r2SCAN+rVV10 predicts that Ca4RhCuZn2 (P-6m2, no. 187) has a bare conduction-electron plasma energy Ep of 4.02 eV, a lowest principal unscreened plasma frequency of 3.68 eV, a lowest-energy plasmon of 8.43 eV, a quasi-static Q_LSPR (−ε1/ε2) at 633 nm of 1.1, an αs (opaque sample) of 32 % and a VLT (10 nm film) of 47 %.

r2SCAN with HSE06 band edges gives V_Sc in B-type Sc2O3 (4i site, fractional coordinates 0.19, 0, 0.14, growth regime where this defect forms most readily) (remark: further charges may be stable) an E_form at the VBM (q = +3) of 2.92 eV, an E_form at the VBM (q = +2) of 4.11 eV, an E_form at the VBM (q = +1) of 4.37 eV, an E_form at the VBM (q = 0) of 5.80 eV, an E_form at the VBM (q = -1) of 6.63 eV and an E_form at the VBM (q = -2) of 7.52 eV.

r²SCAN gives Pd6Au5Al (Cmmm, no. 65) an imaginary dielectric function ε2 (interband only) at 0.5 eV of 34, an imaginary dielectric function ε2 (interband only) at 0.75 eV of 31, an imaginary dielectric function ε2 (interband only) at 1 eV of 30, an imaginary dielectric function ε2 (interband only) at 1.25 eV of 28, an imaginary dielectric function ε2 (interband only) at 1.5 eV of 25 and an imaginary dielectric function ε2 (interband only) at 2 eV of 17.

r²SCAN predicts that Sr3In2Ga3 (Cmcm, no. 63) has a number of 4p electrons per gallium atom in filled states of 2.6 and a barycentre of the filled part of the Ga 4p band referenced to the Fermi energy of -1.94 eV.

r2SCAN+rVV10 gives amorphous In79Sn13Ga8 oxide (remark: a learned potential made the glass; this method failed its lab check; its conductivities tend to be low) a κAF at 600 K of 0.903 W/mK.

r²SCAN predicts that NbNi12Zn3 (P4/mmm, no. 123) has a shear modulus G of 88.4 GPa, a modulus of elasticity of 232 GPa, a Poisson's ratio (μ) of 0.31, a density of 9.15 g/cm³, a bulk modulus B of 202 GPa and a universal anisotropic index of 1.2.

r²SCAN gives the (0001) surface of Co4Pd3 (R-3m) (no spin) an E_vac − EF of 4.92 eV.

r2SCAN+rVV10 gives GeAs3 (R-3m) a number of 4s electrons per germanium atom in filled states of 1.6, a barycentre of the filled part of the Ge 4s band referenced to the Fermi energy of -7.94 eV, a number of 4p electrons per germanium atom in filled states of 2.4, a barycentre of the filled part of the Ge 4p band referenced to the Fermi energy of -3.84 eV, a number of 4s electrons per arsenic atom in filled states of 1.7 and a barycentre of the filled part of the As 4s band referenced to the Fermi energy of -10.89 eV.

PET-OMat-S (machine-learned potential) gives Co4Ga3Sn (P4/mmm, no. 123) a frequency of the lowest Γ-point optical mode (negative values denote imaginary frequencies) of 61.23 cm^-1.

r²SCAN predicts that V4Si2C (Pbam, no. 55) has a Drude plasma energy ħΩ_p of 3.03 eV, a Fermi-surface rms average of vF of 2.73 ×10⁵ m/s, a ρλ of 16.0 ×10⁻¹⁶ Ω m², a minimum plasma frequency of 2.35 eV, a largest intraband plasma frequency of 3.44 eV and a product of resistivity and electron mean free path along the most favourable axis of 13.1 ×10⁻¹⁶ Ω m².

r²SCAN gives Sr3Pt4Ga2 (C2/m, no. 12) a R(450 nm) of 49 %, a R(550 nm) of 49 %, a R(633 nm) of 50 % and a R(650 nm) of 49 %.

r2SCAN+rVV10 gives C14H14O4 (P-1, no. 2) an energy above the convex hull of 222 meV per atom, a cohesive energy (E_coh) of 4.99 eV atom⁻¹ and a density of 1.49 g/cm³.

HSE06 with spin–orbit coupling gives the interface of gallium arsenide with ZnSe1−xTex (x = 0.25) (substrate: GaAs(110)) (remark: this method failed a lab check: barrier for electrons) a band offset CBM(second layer) − CBM(first layer) of 0.168 eV.

MACE-MPA-0 (machine-learned potential) predicts that In2Au3Sb5 (R3m, no. 160) has a frequency of the lowest Γ-point optical mode (negative values denote imaginary frequencies) of 15.47 cm^-1.

PBEsol predicts that BeZn5SSe5 (Pm) has a frequency of the lowest Γ-point optical mode (negative values denote imaginary frequencies) of 49.42 cm^-1, an average high-frequency dielectric constant of 6.960 and a mean long-wavelength refractive index of 2.638.

r²SCAN predicts that RhNb3Te6 (P6322) has a number of 5p electrons per tellurium atom in filled states of 4.1 and a barycentre of the filled part of the Te 5p band referenced to the Fermi energy of -3.73 eV.